Calculated properties

According to r2SCAN, β-MoSi<sub>2</sub> (P6<sub>2</sub>22, hexagonal) has a constant-volume heat capacity (Cv, 50 K) of 4.2 J/(mol K), a constant-volume heat capacity (Cv, 100 K) of 23.4 J/(mol K), a constant-volume heat capacity (Cv, 200 K) of 52.2 J/(mol K), a constant-volume heat capacity (Cv, 298 K) of 63.0 J/(mol K), a constant-volume heat capacity (Cv, 600 K) of 71.7 J/(mol K) and a constant-volume heat capacity (Cv, 1000 K) of 73.5 J/(mol K). Measurements on MoSi2 (I4/mmm) find a heat capacity of 64.8 J/(mol K) (298 K). According to r2SCAN, Ti<sub>3</sub>AlC<sub>2</sub> MAX phase has a phonon entropy S<sub>ph</sub>(50 K) of 1.8 J/(mol K), a phonon entropy S<sub>ph</sub>(100 K) of 15.0 J/(mol K), a phonon entropy S<sub>ph</sub>(200 K) of 56.4 J/(mol K), a phonon entropy S<sub>ph</sub>(298 K) of 96.0 J/(mol K), a phonon entropy S<sub>ph</sub>(600 K) of 184.2 J/(mol K) and a phonon entropy S<sub>ph</sub>(1000 K) of 256.8 J/(mol K). According to r2SCAN, orthorhombic NiGe<sub>2</sub> (Pnnm, orthorhombic) has an E above hull of 109 meV per atom, a cohesive energy E<sub>c</sub> of 4.20 eV per atom, a density of states at the Fermi level of 0.35 per eV per atom, a band-structure Sommerfeld coefficient γ<sub>band</sub> of 2.43 mJ/(mol K²) and a density of 7.37 g/cm³. According to r2SCAN, hexagonal Ta<sub>3</sub>Se<sub>4</sub> (P6<sub>3</sub>/m, hexagonal) has a phonon entropy S<sub>ph</sub>(50 K) of 23.8 J/(mol K), a phonon entropy S<sub>ph</sub>(100 K) of 79.8 J/(mol K), a phonon entropy S<sub>ph</sub>(200 K) of 175.0 J/(mol K), a phonon entropy S<sub>ph</sub>(298 K) of 238.7 J/(mol K), a phonon entropy S<sub>ph</sub>(600 K) of 357.7 J/(mol K) and a phonon entropy S<sub>ph</sub>(1000 K) of 445.9 J/(mol K). At the PBEsol+DMFT level, orthorhombic MgCo<sub>2</sub>AsP (Fmm2, orthorhombic) shows an electronic specific heat coefficient of 9.495 mJ/(mol K²). According to PBEsol+DMFT, corundum-type V<sub>2</sub>O<sub>3</sub> (R-3c, rhombohedral) (+1% biaxial strain in the (11-20) plane, other dimensions held) has an electronic specific heat coefficient of 85.75 mJ/(mol K²). According to r2SCAN, rhombohedral Zr<sub>3</sub>MoAl<sub>8</sub> (R3m, rhombohedral) has an E above hull of 92 meV per atom, a cohesive energy E<sub>c</sub> of 4.74 eV per atom, a density of states at the Fermi level of 0.36 per eV per atom, a band-structure Sommerfeld coefficient γ<sub>band</sub> of 10.1 mJ/(mol K²) and a density of 4.82 g/cm³. At the PBEsol+DMFT level, PdCuP2 (P-3m1) shows an electronic specific heat coefficient of 4.612 mJ/(mol K²). At the PBEsol+DMFT level, tetragonal W<sub>4</sub>MoC<sub>4</sub> (I4/m, tetragonal) (on the lattice of Ta4MoC4) shows an electronic specific heat coefficient of 11.178 mJ/(mol K²). At the PBEsol+DMFT level, β-MoB<sub>2</sub> (R-3m, rhombohedral) shows an electronic specific heat coefficient of 2.409 mJ/(mol K²). When MoB2 (phase not stated) is measured, the Sommerfeld coefficient is 3.39 mJ/(mol K²). At the r²SCAN+rVV10 level, melt-quenched amorphous silicon zirconium aluminum oxynitride (Zr/(Si+Zr+Al) = 0.22, Al/(Si+Zr+Al) = 0.12, N/(N+O) = 0.66) (remark: a learned potential made the glass) shows a vibrational entropy (300 K) of 1.55 k_B per atom and a zero-point vibrational energy of 98.8 meV per atom. At the r2SCAN level, Sc4CuAgAu2 (R-3m) shows an E above hull of 11 meV per atom, a cohesive energy E<sub>c</sub> of 4.29 eV per atom, a density of states at the Fermi level of 0.60 per eV per atom, a band-structure Sommerfeld coefficient γ<sub>band</sub> of 11.28 mJ/(mol K²), a density of 8.18 g/cm³ and a DFT+SOC formation energy of -0.598 eV per atom. At the r2SCAN level, triclinic Ba<sub>2</sub>PbOsO<sub>6</sub> (P-1, triclinic) shows an E above hull of 49 meV per atom, a cohesive energy E<sub>c</sub> of 5.21 eV per atom, a density of states at the Fermi level of 0.37 per eV per atom, a band-structure Sommerfeld coefficient γ<sub>band</sub> of 8.7 mJ/(mol K²), a density of 8.02 g/cm³ and a DFT+SOC formation energy of -1.983 eV per atom. At the r2SCAN level, tetragonal ZrMoAl<sub>6</sub> (P4/mmm, tetragonal) shows an E above hull of 27 meV per atom, a cohesive energy E<sub>c</sub> of 4.52 eV per atom, a density of states at the Fermi level of 0.29 per eV per atom, a band-structure Sommerfeld coefficient γ<sub>band</sub> of 5.52 mJ/(mol K²) and a density of 4.52 g/cm³. According to r2SCAN, tetragonal Ti<sub>2</sub>FeCoRh<sub>2</sub>Al<sub>2</sub> (P-4m2, tetragonal) has an E above hull of 0.0 meV per atom, a cohesive energy E<sub>c</sub> of 5.39 eV per atom, a density of states at the Fermi level of 0.17 per eV per atom, a band-structure Sommerfeld coefficient γ<sub>band</sub> of 3.20 mJ/(mol K²) and a density of 7.43 g/cm³. According to r²SCAN+rVV10, orthorhombic SrAg<sub>2</sub>SiSe<sub>4</sub> (I222, orthorhombic) has a constant-volume heat capacity (Cv, 50 K) of 92.8 J/(mol K), a constant-volume heat capacity (Cv, 100 K) of 143.2 J/(mol K), a constant-volume heat capacity (Cv, 200 K) of 176.8 J/(mol K), a constant-volume heat capacity (Cv, 298 K) of 188.0 J/(mol K), a constant-volume heat capacity (Cv, 600 K) of 196.0 J/(mol K) and a constant-volume heat capacity (Cv, 1000 K) of 198.4 J/(mol K). According to PBEsol+DMFT, monoclinic Au<sub>2</sub>Ni<sub>2</sub>In<sub>2</sub>BiSb (Pm, monoclinic) has an electronic specific heat coefficient of 12.752 mJ/(mol K²). According to r2SCAN, monoclinic MgIn<sub>5</sub> (C2/m, monoclinic) has a cohesive energy E<sub>c</sub> of 2.32 eV per atom, a density of states at the Fermi level of 0.38 per eV per atom, a band-structure Sommerfeld coefficient γ<sub>band</sub> of 5.40 mJ/(mol K²) and a density of 6.60 g/cm³. At the PBEsol level, orthorhombic HgCd<sub>2</sub>S<sub>2</sub>Se (Imm2, orthorhombic) shows a lowest q = 0 optical phonon frequency ν<sub>opt</sub> (minus sign if imaginary) of 26.51 cm-1, an average linear CTE at 300 K of 1.974 ×10⁻⁶ K⁻¹, a heat-capacity-weighted average of the mode Grüneisen parameters at 300 K of 0.229, a heat capacity at constant pressure (300 K) of 141.42 J/(mol K) and a 298.15 K entropy of 248.04 J/(mol K). According to r2SCAN, Ca3MnNi8 (R3m) has an E above hull of 37 meV per atom, a cohesive energy E<sub>c</sub> of 4.00 eV per atom, a density of states at the Fermi level of 0.63 per eV per atom, a band-structure Sommerfeld coefficient γ<sub>band</sub> of 17.9 mJ/(mol K²) and a density of 6.24 g/cm³. At the r2SCAN level, Ta5B6 (Cmmm) shows a phonon entropy S<sub>ph</sub>(50 K) of 8 J/(mol K), a phonon entropy S<sub>ph</sub>(100 K) of 45 J/(mol K), a phonon entropy S<sub>ph</sub>(200 K) of 123 J/(mol K), a phonon entropy S<sub>ph</sub>(298 K) of 192 J/(mol K), a phonon entropy S<sub>ph</sub>(600 K) of 352 J/(mol K) and a phonon entropy S<sub>ph</sub>(1000 K) of 483 J/(mol K). At the r2SCAN level, Ta3NbW4 (Pmmm) shows an E above hull of 19 meV per atom, a cohesive energy E<sub>c</sub> of 7.85 eV per atom, a density of states at the Fermi level of 0.78 per eV per atom, a band-structure Sommerfeld coefficient γ<sub>band</sub> of 14.72 mJ/(mol K²), a density of 16.93 g/cm³ and a DFT+SOC formation energy of -0.076 eV per atom. According to r²SCAN+rVV10, Ba8NiAg2 (C2/m) has an E above hull of 51 meV per atom, a cohesive energy E<sub>c</sub> of 2.68 eV per atom, a density of states at the Fermi level of 0.69 per eV per atom, a band-structure Sommerfeld coefficient γ<sub>band</sub> of 17.9 mJ/(mol K²) and a density of 4.20 g/cm³. At the PBEsol+DMFT level, SrPbHfNbO6 (P4/nmm) (on the lattice of BaPbHfNbO6) shows an electronic specific heat coefficient of 13.53 mJ/(mol K²).